Q: What does DFT (r2SCAN) give for V14MoAl [P4/mmm]?
A: The bulk modulus B is 145 GPa.